{"formula": "TlBiS2", "sg": "R-3m", "case": "on the r2SCAN+rVV10 structure", "xc": "PBEsol with ACBN0's U's", "computed band gap [eV]": 0.81, "observed": "band gap 0.4 eV"}
{"formula": "orthorhombic W3Nb", "sg": "Ama2", "xc": "HISS+SOC", "computed band gap [eV]": 0.00}
{"formula": "Na2CuSb", "sg": "Cmcm", "xc": "HSE06 with spin-orbit coupling", "computed band gap [eV]": 0.96}
{"formula": "orthorhombic Ta3MoSi2", "sg": "Fmm2", "xc": "HSE06", "computed band gap [eV]": 0.00}
{"formula": "monoclinic CdGa4As4S", "sg": "Cm", "xc": "r2SCANh", "computed band gap [eV]": 1.49}
{"formula": "triclinic AuHf12Sn3O32", "sg": "P1", "xc": "HSE06", "computed band gap [eV]": 1.99}
{"formula": "Ca3Mg2Al7", "case": "(100) film, thickness t ≈ 14 Å (ordered-cell indices), Ga substitution at the outermost Al sites", "xc": "PBEsol", "computed band gap [eV]": 0.00}
{"formula": "half-Heusler ZrPdGe", "sg": "F-43m", "xc": "LDA", "computed band gap [eV]": 0.70}